First-principles data

## Be4IrTl [#216]
PET-OMAD-S (machine-learned potential) results
remark: without LO-TO splitting
highest Γ-point phonon frequency: 628 1/cm